Calculated properties

ordered HgBr1.5I0.5 (space group Pmm2, #25)
functional: DFT (LDA)
cell volume V (6 atoms): 195.4 Å³

Cs2CuInBr6 (cesium copper indium bromide) (space group Fm-3m, #225)
functional: HSEsol
cell volume V: 1216 Å³
number of formula units Z: 4

Ba-Sn compound Ba2Sn (space group Pnma, #62)
functional: DFT (r2SCAN)
cell volume V: 532.9 Å³
number of atoms in the cell: 12

FeCoP (space group P42/mmc)
functional: DFT (r2SCAN)
cell volume V: 70.44 Å³
number of formula units Z: 2

LiPuVF6 (lithium plutonium vanadium fluoride) (space group P-31c, #163)
functional: r2SCAN+U
cell volume V (Z = 2): 242.3 Å³

Cu-Al compound Cu4Al3 (space group C2/m, #12)
functional: DFT-PBEsol
cell volume V: 180.3 Å³
number of atoms in the cell: 14
volume per atom: 12.88 Å³

magnesium tetraboride (MgB4) (space group Pnma, #62)
functional: rev-vdW-DF2
cell volume V (20 atoms): 178.0 Å³

Mg-Nb-Co compound MgNbCo2 (space group P4/mmm, #123)
functional: HSEsol
cell volume V (Z = 1): 58.75 Å³

CaP4 (calcium phosphide) (space group P2_1/c, #14)
functional: PET-OMAD-S+D3(BJ) (machine-learned potential)
cell volume V: 215.1 Å³
number of formula units Z: 2

B1 zinc oxide
functional: DFT (LDA)
cell volume V: 74.77 Å³
number of formula units Z: 4

lanthanum(III) tungstate (La2W3O12) (space group C2/c, #15)
functional: DFT (r2SCAN)
cell volume V (Z = 4): 1035 Å³

AgMnO2 (silver manganese oxide) (space group P6_3/mmc, #194)
functional: DFT-PBE
remark: not the ground state
cell volume V (Z = 4): 203.7 Å³

V2NiSi2 (vanadium nickel silicide) (space group P4/mbm, #127)
functional: DFT (r2SCAN)
cell volume V: 124.2 Å³
number of formula units Z: 2
volume per atom: 12.42 Å³

FeCo2NiN (iron cobalt nickel nitride) (space group P4/mmm, #123)
functional: r2SCAN+rVV10
cell volume V: 51.09 Å³
number of formula units Z: 1

Ga7AlNb8O32 (space group Cm)
functional: r2SCANh
cell volume V (96 atoms): 1176 Å³
volume per atom: 12.25 Å³

Mg18Hg17GeS36 (space group C2)
functional: r2SCANh
cell volume V (Z = 2): 3480 Å³

Ba4CoOs2O12 (barium cobalt osmium oxide) (space group R-3m, #166)
functional: DFT (r2SCAN)
cell volume V (hexagonal axes): 774.1 Å³
number of atoms in the cell: 57

diyttrium carbide (Y2C) (space group R-3m, #166)
functional: DFT-PBEsol
cell volume V (hexagonal axes): 200.8 Å³
number of formula units Z: 3

C4H2O3 (space group P2_12_12_1, #19)
functional: r2SCAN+rVV10
cell volume V (36 atoms): 389.5 Å³
volume per atom: 10.82 Å³

Cd-Cu compound Cd5Cu (space group P-3m1, #164)
functional: DFT-PBEsol
cell volume V: 114.7 Å³
number of formula units Z: 1

BGe2Nb (space group R3m, #160)
functional: DFT-PBEsol
cell volume V (hexagonal axes): 180.5 Å³
number of atoms in the cell: 12
volume per atom: 15.04 Å³

Hg3Ga3Te2SeI3 (space group P31m)
functional: PET-OMat-S+D3(BJ) (machine-learned potential)
cell volume V: 381.0 Å³
number of atoms in the cell: 12

Al4As5In2Sb (space group P3m1, #156)
functional: DFT (r2SCAN)
cell volume V (12 atoms): 308.8 Å³

strontium oxide (SrO) (space group P6_3/mmc, #194)
functional: optB86b-vdW
cell volume V: 68.52 Å³
number of formula units Z: 2

Ag2GeMgS4 (space group I-42m, #121)
functional: DFT (r2SCAN)
cell volume V (16 atoms): 358.2 Å³

Mg2ZnO3 (magnesium zinc oxide) (space group C2/m, #12)
functional: DFT-PBE
cell volume V (24 atoms): 235.0 Å³
volume per atom: 9.790 Å³

FK3Te (space group Pm-3m, #221)
functional: DFT (r2SCAN)
cell volume V: 145.2 Å³
number of atoms in the cell: 5

V-Pd-Ga compound V6PdGa (space group Pm-3, #200)
functional: DFT-PBEsol
cell volume V (Z = 1): 107.2 Å³

Y-V-Co compound YV2Co2 (space group I4/mmm, #139)
functional: DFT (r2SCAN)
cell volume V: 154.2 Å³
number of formula units Z: 2
volume per atom: 15.42 Å³

Be3B14 (beryllium boride) (space group R3m, #160)
functional: r2SCANh
cell volume V (hexagonal axes): 360.1 Å³
number of formula units Z: 3

AgBrCl3Ga (space group P1, #1)
functional: HISS
cell volume V (Z = 1): 198.5 Å³

AuH2RbS2 (space group Pm, #6)
functional: DFT-PBEsol
cell volume V: 127.1 Å³
number of atoms in the cell: 6
volume per atom: 21.19 Å³